{"formula": "Sc2YH3I6", "sg": "Cm", "xc": "rVV10", "cell volume [Å³]": 600.7, "number of atoms in the cell": 24}
{"formula": "wurtz-kesterite SnZnLi2Se4", "xc": "HSE", "cell volume (Z = 2) [Å³]": 400.0}
{"formula": "Mo3CH3", "sg": "P3m1", "xc": "r²SCAN", "cell volume (Z = 1) [Å³]": 59.29}
{"formula": "GaZn2Li", "sg": "Fm-3m", "xc": "r²SCAN", "cell volume [Å³]": 231.7, "number of atoms in the cell": 16}
{"formula": "MgScHf", "sg": "P4/nmm", "xc": "GGA-PBEsol", "cell volume [Å³]": 133.3, "number of formula units Z": 2, "volume per atom [Å³]": 22.21}
{"formula": "Mo3YN6", "sg": "P63/mcm", "xc": "r²SCAN", "cell volume (20 atoms) [Å³]": 254.6, "volume per atom [Å³]": 12.73}
{"formula": "SnRh6Sc5", "sg": "Immm", "xc": "r²SCAN", "cell volume [Å³]": 395.5, "number of formula units Z": 2}
{"formula": "CuAg2SbO4", "sg": "P1", "xc": "r2SCAN+rVV10", "cell volume [Å³]": 976.3, "number of formula units Z": 9}
{"formula": "ZnLiNaS2", "sg": "P3m1", "xc": "r²SCAN", "cell volume (Z = 1) [Å³]": 90.95, "volume per atom [Å³]": 18.19}
{"formula": "Zr4RuRh3", "sg": "Amm2", "xc": "GGA-PBEsol", "cell volume (Z = 2) [Å³]": 279.7}
{"formula": "NbWS3Te", "sg": "P3m1", "xc": "PBE+D3(BJ)", "cell volume [Å³]": 115.4, "number of atoms in the cell": 6, "volume per atom [Å³]": 19.24}
{"formula": "Be2HF3", "sg": "C2", "xc": "HSE", "cell volume [Å³]": 146.6, "number of formula units Z": 2}